First-principles data

Crystal; Space group; Method; Cell volume V [Å³]; Number of formula units Z
ZrPdGa2; #123; DFT-r2SCAN; 66.92; 1